Calculated properties

| Crystal | Symmetry | System | Theory | Remark | Result |
|---|---|---|---|---|---|
| MnMo₂S₄ | C2/m, No. 12 | - | r²SCAN | - | E_hull 40 meV/atom; cohesive energy 4.67 eV per atom; ρ_calc 5.20 g cm⁻³ |
| Mg₂In₂Se₅ | P3̄m1, No. 164 | - | r2SCAN+rVV10 | - | energy of exfoliation 15.9 meV/Å² |
| CsBaCrO₄ | P2₁/m, No. 11 | - | r2SCAN+U | - | hole effective mass along the b axis 3.8 m0; hole effective mass along [101] 21 m0 |
| Pd2Sc2Se3 | R-3m | - | r²SCAN | - | computed Eg 0.64 eV |
| MoMnFeZn | F4̄3m, No. 216 | biaxial ε∥ = -3%, (001) plane | GGA-PBEsol | - | orbital part of the moment on the most strongly magnetic element 0.020 μB; energy difference ΔE with respect to the unstrained lattice 16.82 meV/atom; mean biaxial stress (tension positive) -6.872 GPa |
| LiNbO3-type LiTaO₃ | - | Cl_O defect, Δμ at the growth limit of lowest defect ΔHf | r2SCAN with HSE06 band edges | further charges may be stable | energy of defect formation with the Fermi level at the gap centre 0.55 eV |
| La₂NiGaC | P4/mmm, No. 123 | - | HISS | - | frequency of the lowest Γ-point optical mode (negative values denote imaginary frequencies) 46.74 1/cm |
| Ba₂HTeF | I4̄m2, No. 119 | - | r2SCAN+rVV10 | - | electron band mass 0.66 m0 |